Calculated properties

| crystal | space group | functional | result |
|---|---|---|---|
| Na2IrO3 | C2/m | DFT-LDA | cell volume (24 atoms) 257.8 Å³ |
| RuRh2Zn | P4/mmm | r²SCAN | unit cell volume 54.04 Å³; number of formula units Z 1 |